| Compound | Space group | Theory | Remark | Result |
|---|---|---|---|---|
| monoclinic C₅H₉ClN₆O₂ | No. 4 | HSE06 | - | calculated band gap 3.8 eV |
| trigonal cerium oxytelluride | No. 164 | PBEsol | without LO-TO splitting | top optical phonon 352 cm-1 |